DFT results

We ran r2SCAN on ordered LaZn2Ge0.5Si1.5 (P-4m2) and found that its ħω_p (intraband, unscreened) is 4.67 eV, its smallest principal value of unscreened ħω_p is 1.84 eV, its lowest-energy plasmon is 14.25 eV, its solar energy absorption of an opaque layer is 39 %, its luminous transmittance of a 10 nm thick film is 17 % and its hyperbolic window width is 0.08 eV. We ran r2SCAN on Y3Co2Ni (P4/mmm) and found that its ħω_p (intraband, unscreened) is 4.43 eV, its smallest principal value of unscreened ħω_p is 4.20 eV, its lowest-energy plasmon is 10.39 eV, its solar energy absorption of an opaque layer is 48 %, its luminous transmittance of a 10 nm thick film is 30 % and its hyperbolic window width is 0.00 eV. When FeNiPt2 (P4/mmm) is calculated with r2SCAN, the ħω_p (intraband, unscreened) is 6.64 eV, the smallest principal value of unscreened ħω_p is 5.56 eV, the lowest-energy plasmon is 22.54 eV, the negative of the ratio of the real to the imaginary part of the permittivity at 633 nm is 0.17, the solar energy absorption of an opaque layer is 32 % and the luminous transmittance of a 10 nm thick film is 15 %. We ran r2SCAN on Ag9Zn2Sn (P4/mmm) and found that its ħω_p (intraband, unscreened) is 6.79 eV, its smallest principal value of unscreened ħω_p is 5.46 eV, its negative of the ratio of the real to the imaginary part of the permittivity at 633 nm is 3.0, its solar energy absorption of an opaque layer is 16 %, its luminous transmittance of a 10 nm thick film is 40 % and its hyperbolic window width is 0.00 eV. When YRu3Si7 (R-3c) is calculated with r2SCAN, the ħω_p (intraband, unscreened) is 2.16 eV, the lowest-energy plasmon is 19.81 eV, the solar energy absorption of an opaque layer is 52 %, the luminous transmittance of a 10 nm thick film is 27 %, the hyperbolic window width is 0.00 eV and the mean ε2 over 800–2500 nm (interband only, no Drude term) is 30. When BaPt2GeSb (P21/m) is calculated with r2SCAN, the ħω_p (intraband, unscreened) is 4.32 eV, the smallest principal value of unscreened ħω_p is 2.92 eV, the lowest-energy plasmon is 12.30 eV, the negative of the ratio of the real to the imaginary part of the permittivity at 633 nm is 0.55, the solar energy absorption of an opaque layer is 42 % and the luminous transmittance of a 10 nm thick film is 42 %. We ran r2SCAN on ordered Hf0.5Zr0.5Ge (Pmc21) and found that its ħω_p (intraband, unscreened) is 2.49 eV, its smallest principal value of unscreened ħω_p is 2.42 eV, its lowest-energy plasmon is 18.03 eV, its solar energy absorption of an opaque layer is 45 %, its luminous transmittance of a 10 nm thick film is 26 % and its hyperbolic window width is 0.00 eV. We ran r2SCAN on Ti2PdC (P63/mmc) and found that its ħω_p (intraband, unscreened) is 3.94 eV, its smallest principal value of unscreened ħω_p is 3.79 eV, its lowest-energy plasmon is 10.85 eV, its solar energy absorption of an opaque layer is 46 %, its luminous transmittance of a 10 nm thick film is 28 % and its hyperbolic window width is 0.00 eV. We ran r2SCAN on CoSbS2 (R-3m) and found that its ħω_p (intraband, unscreened) is 5.26 eV, its smallest principal value of unscreened ħω_p is 1.65 eV, its lowest-energy plasmon is 20.45 eV, its interband threshold energy E_ib is 0.30 eV, its solar energy absorption of an opaque layer is 43 % and its luminous transmittance of a 10 nm thick film is 26 %. When Ti2WSi2 (P4/mbm) is calculated with r2SCAN, the ħω_p (intraband, unscreened) is 2.88 eV, the smallest principal value of unscreened ħω_p is 2.83 eV, the lowest-energy plasmon is 20.34 eV, the solar energy absorption of an opaque layer is 44 %, the luminous transmittance of a 10 nm thick film is 24 % and the hyperbolic window width is 0.00 eV. When Ir2Ge5 (C2/c) is calculated with r2SCAN, the ħω_p (intraband, unscreened) is 3.90 eV, the smallest principal value of unscreened ħω_p is 2.88 eV, the lowest-energy plasmon is 19.59 eV, the solar energy absorption of an opaque layer is 48 %, the luminous transmittance of a 10 nm thick film is 28 % and the hyperbolic window width is 0.00 eV. We ran r2SCAN+rVV10 on Y5BiSe4 (C2/m) and found that its ħω_p (intraband, unscreened) is 4.18 eV, its smallest principal value of unscreened ħω_p is 3.56 eV, its lowest-energy plasmon is 16.75 eV, its negative of the ratio of the real to the imaginary part of the permittivity at 633 nm is 0.17, its solar energy absorption of an opaque layer is 46 % and its luminous transmittance of a 10 nm thick film is 68 %. When Y2PdSn4 (Amm2) is calculated with r2SCAN, the ħω_p (intraband, unscreened) is 3.79 eV, the smallest principal value of unscreened ħω_p is 2.51 eV, the lowest-energy plasmon is 13.33 eV, the solar energy absorption of an opaque layer is 44 %, the luminous transmittance of a 10 nm thick film is 21 % and the hyperbolic window width is 0.00 eV. When BaPdH4 (Cmcm) is calculated with r2SCAN, the ħω_p (intraband, unscreened) is 3.60 eV, the smallest principal value of unscreened ħω_p is 2.09 eV, the lowest-energy plasmon is 2.81 eV, the transparency bandwidth above the plasmon resonance is 0.37 eV, the negative of the ratio of the real to the imaginary part of the permittivity at 633 nm is 0.51 and the solar energy absorption of an opaque layer is 55 %. When Li3WRh4 (I4/mmm) is calculated with r2SCAN, the ħω_p (intraband, unscreened) is 4.70 eV, the smallest principal value of unscreened ħω_p is 4.35 eV, the lowest-energy plasmon is 9.80 eV, the negative of the ratio of the real to the imaginary part of the permittivity at 633 nm is 0.17, the solar energy absorption of an opaque layer is 35 % and the luminous transmittance of a 10 nm thick film is 16 %. We ran r2SCAN on Hf2NbC2 (C2/c) and found that its ħω_p (intraband, unscreened) is 3.70 eV, its smallest principal value of unscreened ħω_p is 3.13 eV, its solar energy absorption of an opaque layer is 50 %, its luminous transmittance of a 10 nm thick film is 33 % and its mean ε2 over 800–2500 nm (interband only, no Drude term) is 24. When SrCuZnGa (R3m) is calculated with r2SCAN, the ħω_p (intraband, unscreened) is 5.16 eV, the smallest principal value of unscreened ħω_p is 3.34 eV, the lowest-energy plasmon is 11.23 eV, the negative of the ratio of the real to the imaginary part of the permittivity at 633 nm is 0.64, the solar energy absorption of an opaque layer is 39 % and the luminous transmittance of a 10 nm thick film is 42 %. When Mg3RhAg2 (P4/mmm) is calculated with r2SCAN, the ħω_p (intraband, unscreened) is 6.35 eV, the smallest principal value of unscreened ħω_p is 6.22 eV, the negative of the ratio of the real to the imaginary part of the permittivity at 633 nm is 1.4, the solar energy absorption of an opaque layer is 24 %, the luminous transmittance of a 10 nm thick film is 36 % and the hyperbolic window width is 0.00 eV. When W4Rh5Zn (P4/mmm) is calculated with r2SCAN, the ħω_p (intraband, unscreened) is 6.36 eV, the smallest principal value of unscreened ħω_p is 5.18 eV, the solar energy absorption of an opaque layer is 36 %, the luminous transmittance of a 10 nm thick film is 12 %, the hyperbolic window width is 0.00 eV and the mean ε2 over 800–2500 nm (interband only, no Drude term) is 30. When Sc2RuAg3 (P4/mmm) is calculated with r2SCAN, the ħω_p (intraband, unscreened) is 4.95 eV, the smallest principal value of unscreened ħω_p is 4.02 eV, the lowest-energy plasmon is 9.41 eV, the negative of the ratio of the real to the imaginary part of the permittivity at 633 nm is 0.28, the solar energy absorption of an opaque layer is 39 % and the luminous transmittance of a 10 nm thick film is 32 %. When Ba4Ga5 (P63/mmc) is calculated with r2SCAN, the ħω_p (intraband, unscreened) is 2.34 eV, the lowest-energy plasmon is 10.12 eV, the negative of the ratio of the real to the imaginary part of the permittivity at 633 nm is 0.00, the solar energy absorption of an opaque layer is 46 %, the luminous transmittance of a 10 nm thick film is 25 % and the hyperbolic window width is 0.00 eV. When Ba2Ag3InGe4 (P-4m2) is calculated with r2SCAN, the ħω_p (intraband, unscreened) is 3.96 eV, the smallest principal value of unscreened ħω_p is 2.27 eV, the lowest-energy plasmon is 11.75 eV, the solar energy absorption of an opaque layer is 45 %, the luminous transmittance of a 10 nm thick film is 30 % and the hyperbolic window width is 0.00 eV. When Sr2Au4ZnAl3 (P-4m2) is calculated with r2SCAN, the ħω_p (intraband, unscreened) is 4.92 eV, the smallest principal value of unscreened ħω_p is 3.98 eV, the lowest-energy plasmon is 8.44 eV, the negative of the ratio of the real to the imaginary part of the permittivity at 633 nm is 0.79, the solar energy absorption of an opaque layer is 29 % and the luminous transmittance of a 10 nm thick film is 28 %. We ran r2SCAN on LiZnGe (P-6m2) and found that its ħω_p (intraband, unscreened) is 4.04 eV, its smallest principal value of unscreened ħω_p is 2.61 eV, its lowest-energy plasmon is 14.29 eV, its solar energy absorption of an opaque layer is 49 %, its luminous transmittance of a 10 nm thick film is 16 % and its hyperbolic window width is 0.00 eV.